DFT results

Ni₅Pt in Amm2, No. 38 | r²SCAN | energy above hull: 81 meV/atom | cohesive energy: 4.80 eV/atom | states at Fermi level: 1.27 per eV per atom | unenhanced Sommerfeld coefficient: 17.94 mJ/(mol K²) | density: 11.71 g/cm³ | formation energy with spin-orbit coupling: 0.021 eV/atom
AlAu₆Ga in I4/mmm, No. 139 | r²SCAN | energy above hull: 80 meV/atom | cohesive energy: 3.48 eV/atom | states at Fermi level: 0.34 per eV per atom | unenhanced Sommerfeld coefficient: 6.48 mJ/(mol K²) | density: 15.37 g/cm³ | formation energy with spin-orbit coupling: -0.120 eV/atom
AsHf₃N in Cmcm, No. 63 | r²SCAN | energy above hull: 0.0 meV/atom | cohesive energy: 6.68 eV/atom | states at Fermi level: 0.28 per eV per atom | unenhanced Sommerfeld coefficient: 3.30 mJ/(mol K²) | density: 12.97 g/cm³ | formation energy with spin-orbit coupling: -1.334 eV/atom
CN₂OSr₂ in R-3m, No. 166 | a learned potential, harmonic, on a structure that the potential relaxed and DFT didn't | ratio of the lowest phonon gap's upper edge to its lower (1 if there is no gap) by a learned potential: 1.48 | zero-point energy by a learned potential: 78.6 meV per atom | vibrational entropy at 298 K by a learned potential: 138.0 J/(mol K)
AgLu₂Os in Fm-3m, No. 225 | r²SCAN | energy above hull: 54 meV/atom | cohesive energy: 5.26 eV/atom | states at Fermi level: 0.52 per eV per atom | unenhanced Sommerfeld coefficient: 4.92 mJ/(mol K²) | density: 13.61 g/cm³ | formation energy with spin-orbit coupling: -0.348 eV/atom
PdIn6Ga2O8 in Fm-3m | r²SCAN | isochoric heat capacity (50 K): 73 J/(mol K) | isochoric heat capacity (100 K): 172 J/(mol K) | isochoric heat capacity (200 K): 298 J/(mol K) | isochoric heat capacity (298 K): 354 J/(mol K) | isochoric heat capacity (600 K): 403 J/(mol K) | isochoric heat capacity (1000 K): 416 J/(mol K)
AlBaCa₂ in P4mm, No. 99 | r²SCAN | energy above hull: 75 meV/atom | cohesive energy: 2.53 eV/atom | states at Fermi level: 0.64 per eV per atom | unenhanced Sommerfeld coefficient: 6.04 mJ/(mol K²) | density: 2.60 g/cm³
HgMg₂S₃ in Fdd2, No. 43 | a learned potential, harmonic, on a structure that the potential relaxed and DFT didn't | ratio of the lowest phonon gap's upper edge to its lower (1 if there is no gap) by a learned potential: 1.07 | zero-point energy by a learned potential: 41.3 meV per atom | vibrational entropy at 298 K by a learned potential: 183.0 J/(mol K)
SiTi₂Zr in Cmcm, No. 63 | r²SCAN | energy above hull: 83 meV/atom | cohesive energy: 5.48 eV/atom | states at Fermi level: 0.93 per eV per atom | unenhanced Sommerfeld coefficient: 8.76 mJ/(mol K²) | density: 5.03 g/cm³
CuInNiSc in F-43m, No. 216 | r²SCAN | energy above hull: 37 meV/atom | cohesive energy: 4.13 eV/atom | states at Fermi level: 0.57 per eV per atom | unenhanced Sommerfeld coefficient: 5.36 mJ/(mol K²) | density: 7.51 g/cm³
Sr2Ca2Mg3 in Cmmm | r²SCAN | energy above hull: 91 meV/atom | cohesive energy: 1.84 eV/atom | states at Fermi level: 0.79 per eV per atom | unenhanced Sommerfeld coefficient: 13.02 mJ/(mol K²) | density: 2.11 g/cm³
Rh₅SnZn₄ in P4/mmm, No. 123 | r²SCAN | energy above hull: 57 meV/atom | cohesive energy: 4.09 eV/atom | states at Fermi level: 0.30 per eV per atom | unenhanced Sommerfeld coefficient: 7.1 mJ/(mol K²) | density: 10.64 g/cm³ | formation energy with spin-orbit coupling: -0.451 eV/atom
C₂CoSc in P4/nmm, No. 129 | PBEsol+DMFT | electronic heat capacity coefficient γ: 1.592 mJ/(mol K²)
Ga₂La₈Sb in C2/m, No. 12 | r²SCAN | energy above hull: 77 meV/atom | cohesive energy: 4.10 eV/atom | states at Fermi level: 0.96 per eV per atom | unenhanced Sommerfeld coefficient: 24.9 mJ/(mol K²) | density: 6.66 g/cm³ | formation energy with spin-orbit coupling: -0.493 eV/atom
Au₅Ca₄Sn₃ in Cm, No. 8 | r²SCAN | energy above hull: 9 meV/atom | cohesive energy: 3.72 eV/atom | states at Fermi level: 0.36 per eV per atom | unenhanced Sommerfeld coefficient: 10.1 mJ/(mol K²) | density: 8.76 g/cm³ | formation energy with spin-orbit coupling: -0.793 eV/atom
CsCuScTe₃ in P2₁/m, No. 11 | r²SCAN+rVV10 | energy above hull: 17 meV/atom | cohesive energy: 3.79 eV/atom | states at Fermi level: 0.35 per eV per atom | unenhanced Sommerfeld coefficient: 4.92 mJ/(mol K²) | density: 5.23 g/cm³ | formation energy with spin-orbit coupling: -1.017 eV/atom
YRuIr in Imma, +3% biaxial strain in the (001) plane | PBEsol+DMFT | electronic heat capacity coefficient γ: 9.162 mJ/(mol K²)
FIn₂Li₃Se₄ in Cm, No. 8 | PET-MAD, harmonic, on a structure that the potential relaxed and DFT didn't | ratio of the lowest phonon gap's upper edge to its lower (1 if there is no gap) by a learned potential: 1 | zero-point energy by a learned potential: 38.3 meV per atom | vibrational entropy at 298 K by a learned potential: 323 J/(mol K)
InPdRhTi in I-4m2, No. 119 | r²SCAN | energy above hull: 23 meV/atom | cohesive energy: 4.83 eV/atom | states at Fermi level: 0.25 per eV per atom | unenhanced Sommerfeld coefficient: 2.36 mJ/(mol K²) | density: 9.76 g/cm³
Sc3ZnC2 in P63/mmc | r²SCAN | energy above hull: 132 meV/atom | cohesive energy: 5.27 eV/atom | states at Fermi level: 0.58 per eV per atom | unenhanced Sommerfeld coefficient: 8.22 mJ/(mol K²) | density: 3.91 g/cm³
Cu₃Ni₇ in C2/m, No. 12 | PBEsol+DMFT | electronic heat capacity coefficient γ: 113.6 mJ/(mol K²)
Mg3MoN3 in Cmcm | PBEsol+DMFT | electronic heat capacity coefficient γ: 2.751 mJ/(mol K²)
Ca₅InMg₄ in P4/mmm, No. 123 | r²SCAN | energy above hull: 47 meV/atom | cohesive energy: 2.15 eV/atom | states at Fermi level: 0.72 per eV per atom | unenhanced Sommerfeld coefficient: 16.9 mJ/(mol K²) | density: 2.24 g/cm³
La2SiO4Te in Pbcm | r²SCAN | vibrational entropy (50 K): 20.0 J/(mol K) | vibrational entropy (100 K): 62.4 J/(mol K) | vibrational entropy (200 K): 136.8 J/(mol K) | vibrational entropy (298 K): 194.4 J/(mol K) | vibrational entropy (600 K): 313.6 J/(mol K) | vibrational entropy (1000 K): 410.4 J/(mol K)
NbPtS₈Sn₂ in P2/m, No. 10 | PBEsol+DMFT | electronic heat capacity coefficient γ: 13.79 mJ/(mol K²)
B₄YZr in P6/mmm, No. 191 | r²SCAN | entropy at 298.15 K: 80.94 J/(mol K)
PdCo2Pt5Ni2 in P2/m, +2% uniaxial strain along [100], other dimensions held | PBEsol+DMFT | electronic heat capacity coefficient γ: 134.8 mJ/(mol K²)
TiCu3Al2 in P63/mmc | PBEsol+DMFT | electronic heat capacity coefficient γ: 9.090 mJ/(mol K²)
Sb₂Sn₂Zn in C2, No. 5 | PET-MAD, harmonic, at constant volume, on a structure that the potential relaxed and DFT didn't | harmonic heat capacity at 298 K by a learned potential: 120.0 J/(mol K)
As₄FeNi in P2/m, No. 10 | r²SCAN | energy above hull: 0.0 meV/atom | cohesive energy: 3.68 eV/atom | states at Fermi level: 0.18 per eV per atom | unenhanced Sommerfeld coefficient: 2.52 mJ/(mol K²) | density: 7.29 g/cm³ [expt.: Fe0.5Ni0.5As2 (alloy, loellingite, Pnnm): density = 7.28 g/cm³]
BaPRuZn in P4/nmm, No. 129 | r²SCAN | energy above hull: 102 meV/atom | cohesive energy: 3.99 eV/atom | states at Fermi level: 0.45 per eV per atom | unenhanced Sommerfeld coefficient: 4.20 mJ/(mol K²) | density: 5.81 g/cm³
amorphous 47Al₂O₃–27Y₂O₃–26.1SiO₂ (mol%) | r²SCAN+rVV10 (remark: a learned potential made the glass) | vibrational entropy at 300 K: 1.91 k_B per atom | zero-point energy: 84.1 meV/atom